PET-MAD-S 1.6+D3(BJ) (machine-learned potential) predicts that SnF$_{4}$ [C2/c] has a conventional cell volume (20 atoms) of 219.3 Å³.
DFT-r2SCAN gives alpha-Co$_{2}$Si (remark: doubtful) a cell volume (Z = 4) of 125.2 Å³.
DFT (LDA) predicts that HgGeAsBi [R3m] has a cell volume (hexagonal axes) of 350.0 Å³ and a number of formula units Z of 3.
DFT-r2SCAN predicts that ordered MgHf$_{0.5}$Ti$_{0.5}$N$_{2}$ [P2/m] has a conventional cell volume of 84.08 Å³, a number of atoms in the cell of 8 and a volume per atom of 10.51 Å³.
DFT-PBEsol gives Ta10Nb3 [P-1] a unit cell volume of 229.2 Å³ and a number of formula units Z of 1.
DFT-r2SCAN gives Ba3Ca3Bi2SbH3 [R32] a volume of the unit cell (hexagonal axes, Z = 3) of 1052 Å³.
DFT-r2SCAN predicts that CaZnSbH [P4/nmm] has a cell volume V of 154.8 Å³ and a number of atoms in the cell of 8.
DFT-r2SCAN gives beta-V$_{2}$O$_{5}$ a cell volume of 163.0 Å³, a number of formula units Z of 2 and a volume per atom of 11.64 Å³.
DFT-r2SCAN predicts that FePdP [P-62m] has a unit cell volume (9 atoms) of 123.8 Å³.
DFT-PBEsol gives NiIn$_{2}$ [I4/mmm] a volume of the conventional unit cell (6 atoms) of 109.7 Å³.
DFT-r2SCAN gives Cd$_{3}$Zn$_{3}$SSe$_{5}$ [Cm] a unit cell volume of 603.3 Å³, a number of atoms in the cell of 24 and a volume per atom of 25.14 Å³.
DFT-r2SCAN gives TaTi2W4Cr [C2/m] a cell volume (Z = 2) of 250.0 Å³.
PET-MAD-S 1.6 (machine-learned potential) gives Ta$_{2}$NbAsP$_{2}$ [Cc] a unit cell volume of 392.2 Å³, a number of atoms in the cell of 24 and a volume per atom of 16.34 Å³.
PET-OMAD-S (machine-learned potential) gives AgAsS [Pnma] a unit cell volume (Z = 4) of 273.5 Å³.
DFT-r2SCAN gives Pr4Mg4H [P4/mmm] a unit cell volume of 239.8 Å³, a number of atoms in the cell of 9 and a volume per atom of 26.64 Å³.
DFT-PBEsol gives GdNi2Si2 [I4/mmm] a cell volume V (Z = 2) of 147.4 Å³.
PET-OMat-S+D3(BJ) (machine-learned potential) gives ordered Cd$_{0.6}$Mg$_{0.4}$Se [R3m] a cell volume V (hexagonal axes, 30 atoms) of 826.8 Å³.
HSEsol predicts that Yb$_{2}$CdS$_{4}$ thiospinel has a unit-cell volume of 1335 Å³ and a number of atoms in the cell of 56.
DFT-PBE gives ordered Ge$_{0.5}$Si$_{0.5}$O$_{2}$ [P2$_{1}$] a unit cell volume (12 atoms) of 184.4 Å³.
DFT-r2SCAN predicts that hexagonal Li$_{3}$Sb has a unit cell volume of 157.5 Å³ and a number of formula units Z of 2.
PET-OMat-S (machine-learned potential) gives VNi3Se4 [Imm2] a unit cell volume of 625.9 Å³ and a number of atoms in the cell of 32.
N12 predicts that ordered NaMgAs$_{0.5}$Sb$_{0.5}$ [P4mm] has a unit cell volume of 144.8 Å³ and a number of atoms in the cell of 6.
HSE06+D3 predicts that HfS2 [Pa-3] has a volume of the conventional unit cell of 242.6 Å³ and a number of formula units Z of 4.
vdW-DF2 gives LaRuPtSi$_{2}$ [P4/nmm] a volume of the conventional unit cell of 195.4 Å³, a number of atoms in the cell of 10 and a volume per atom of 19.54 Å³.
rigid-ion Morse (force field) gives GeSi$_{3}$O$_{8}$ [P321] a cell volume V of 420.8 Å³ and a number of formula units Z of 2.
rev-vdW-DF2 predicts that NbTaS$_{2}$Se$_{2}$ [C2/m] has a volume of the conventional unit cell of 246.5 Å³, a number of formula units Z of 2 and a volume per atom of 20.54 Å³.
DFT-r2SCAN gives Na$_{4}$WO$_{5}$ [P-1] a unit cell volume of 235.6 Å³ and a number of atoms in the cell of 20.
PBE+U gives wulfenite (PbMoO4) [I41/a] a volume of the conventional unit cell (24 atoms) of 373.9 Å³.
DFT-PBEsol predicts that MgAl$_{2}$HfO$_{6}$ [R3] has a unit cell volume (hexagonal axes) of 291.7 Å³ and a number of atoms in the cell of 30.
DFT-r2SCAN predicts that NbW$_{2}$C$_{3}$ [P-62m] has a volume of the conventional unit cell of 64.62 Å³, a number of atoms in the cell of 6 and a volume per atom of 10.77 Å³.
rSCAN gives CuAl [Pm-3m] a volume of the conventional unit cell (2 atoms) of 25.87 Å³.
DFT-r2SCAN gives Lu$_{2}$Os [I4/mmm] a volume of the unit cell of 138.6 Å³, a number of formula units Z of 2 and a volume per atom of 23.10 Å³.